Calculated properties

Compound, Space group, Theory, Result
tetragonal Li2Cu2O(SO4)2, #77, r2SCAN, centroid of the Li-projected phonon DOS 353 cm^-1; centroid of the Cu-projected phonon DOS 205 cm^-1; centroid of the S-projected phonon DOS 684 cm^-1; centroid of the O-projected phonon DOS 506 cm^-1
beta-Na2ThF6, -, r2SCAN, centroid of the Na-projected phonon DOS 174 cm^-1; centroid of the Th-projected phonon DOS 130 cm^-1; centroid of the F-projected phonon DOS 267 cm^-1
orthorhombic Ba2LaAlTe5, #36, r2SCAN+rVV10, centroid of the Ba-projected phonon DOS 79 cm^-1; centroid of the La-projected phonon DOS 103 cm^-1; centroid of the Al-projected phonon DOS 257 cm^-1; centroid of the Te-projected phonon DOS 91 cm^-1
monoclinic Ag2NiPdO4, #10, r2SCAN+U, ⟨ω_ph⟩ 328 cm^-1; Debye temperature from the first moment of the phonon density of states 629 K; width of the largest phonon bandgap 0 cm^-1; vibrational energy at 0 K 61.0 meV atom⁻¹; mass-specific isochoric heat capacity at 298 K 0.353 kJ/(kg K)
Na3TiCl6, P21/c, r2SCAN+U, centroid of the Na-projected phonon DOS 133 cm^-1; centroid of the Ti-projected phonon DOS 231 cm^-1; centroid of the Cl-projected phonon DOS 153 cm^-1
cubic MgSc2Te4, #227, r2SCAN+rVV10, centroid of the Mg-projected phonon DOS 225 cm^-1; centroid of the Sc-projected phonon DOS 182 cm^-1; centroid of the Te-projected phonon DOS 98 cm^-1
monoclinic NbS2Cl2, #12, r2SCAN+rVV10, centroid of the Nb-projected phonon DOS 230 cm^-1; centroid of the S-projected phonon DOS 292 cm^-1; centroid of the Cl-projected phonon DOS 203 cm^-1
TiGe2, P6222, r2SCAN, centroid of the Ti-projected phonon DOS 231 cm^-1; centroid of the Ge-projected phonon DOS 156 cm^-1
monoclinic Cs3VO(CO3)(O2)2, #8, r2SCAN, centroid of the Cs-projected phonon DOS 61 cm^-1; centroid of the V-projected phonon DOS 393 cm^-1; centroid of the C-projected phonon DOS 990 cm^-1; centroid of the O-projected phonon DOS 441 cm^-1
orthorhombic Sr2ZnScO5, #36, r2SCAN, ⟨ω_ph⟩ 269 cm^-1; Debye temperature from the first moment of the phonon density of states 517 K; width of the largest phonon bandgap 10 cm^-1; vibrational energy at 0 K 50.1 meV atom⁻¹; mass-specific isochoric heat capacity at 298 K 0.524 kJ/(kg K)
SrCaN2, C2/m, r2SCAN, ⟨ω_ph⟩ 289 cm^-1; Debye temperature from the first moment of the phonon density of states 555 K; width of the largest phonon bandgap 979 cm^-1; vibrational energy at 0 K 53.8 meV atom⁻¹; mass-specific isochoric heat capacity at 298 K 0.543 kJ/(kg K)
monoclinic CaZnGe2O6, #15, r2SCAN, centroid of the Ca-projected phonon DOS 234 cm^-1; centroid of the Zn-projected phonon DOS 187 cm^-1; centroid of the Ge-projected phonon DOS 298 cm^-1; centroid of the O-projected phonon DOS 465 cm^-1
orthorhombic K2AgSb, #63, r2SCAN+rVV10, centroid of the K-projected phonon DOS 101 cm^-1; centroid of the Ag-projected phonon DOS 82 cm^-1; centroid of the Sb-projected phonon DOS 98 cm^-1
rhombohedral Sr2FePdO6, #148, r2SCAN+U, centroid of the Sr-projected phonon DOS 126 cm^-1; centroid of the Fe-projected phonon DOS 226 cm^-1; centroid of the Pd-projected phonon DOS 246 cm^-1; centroid of the O-projected phonon DOS 355 cm^-1
Ca3Mn2Si3O12, I41/a, r2SCAN+U, centroid of the Ca-projected phonon DOS 234 cm^-1; centroid of the Mn-projected phonon DOS 282 cm^-1; centroid of the Si-projected phonon DOS 567 cm^-1; centroid of the O-projected phonon DOS 485 cm^-1
orthorhombic AgNbS3, #63, r2SCAN, ⟨ω_ph⟩ 220 cm^-1; Debye temperature from the first moment of the phonon density of states 422 K; width of the largest phonon bandgap 0 cm^-1; vibrational energy at 0 K 40.9 meV atom⁻¹; mass-specific isochoric heat capacity at 298 K 0.376 kJ/(kg K)
Sr4FePtO8, Cmmm, r2SCAN+U, ⟨ω_ph⟩ 270 cm^-1; Debye temperature from the first moment of the phonon density of states 519 K; width of the largest phonon bandgap 41 cm^-1; vibrational energy at 0 K 50.3 meV atom⁻¹; mass-specific isochoric heat capacity at 298 K 0.405 kJ/(kg K)
monoclinic La2TiVO6, #14, r2SCAN+U, centroid of the La-projected phonon DOS 124 cm^-1; centroid of the Ti-projected phonon DOS 319 cm^-1; centroid of the V-projected phonon DOS 279 cm^-1; centroid of the O-projected phonon DOS 389 cm^-1
orthorhombic BaCuScSe3, #63, r2SCAN, centroid of the Ba-projected phonon DOS 82 cm^-1; centroid of the Cu-projected phonon DOS 120 cm^-1; centroid of the Sc-projected phonon DOS 179 cm^-1; centroid of the Se-projected phonon DOS 140 cm^-1
rhombohedral Sc6TaO12, #148, r2SCAN, ⟨ω_ph⟩ 343 cm^-1; Debye temperature from the first moment of the phonon density of states 658 K; width of the largest phonon bandgap 106 cm^-1; vibrational energy at 0 K 63.8 meV atom⁻¹; mass-specific isochoric heat capacity at 298 K 0.577 kJ/(kg K)
orthorhombic LaMg2TaN4, #31, r2SCAN, centroid of the La-projected phonon DOS 128 cm^-1; centroid of the Mg-projected phonon DOS 310 cm^-1; centroid of the Ta-projected phonon DOS 186 cm^-1; centroid of the N-projected phonon DOS 500 cm^-1
SrRh4Si3, P4/mmm, r2SCAN, centroid of the Sr-projected phonon DOS 134 cm^-1; centroid of the Rh-projected phonon DOS 176 cm^-1; centroid of the Si-projected phonon DOS 321 cm^-1
LiPF6, R-3, r2SCAN, centroid of the Li-projected phonon DOS 303 cm^-1; centroid of the P-projected phonon DOS 627 cm^-1; centroid of the F-projected phonon DOS 394 cm^-1
orthorhombic Ba3Al2F12, #58, r2SCAN, centroid of the Ba-projected phonon DOS 99 cm^-1; centroid of the Al-projected phonon DOS 472 cm^-1; centroid of the F-projected phonon DOS 298 cm^-1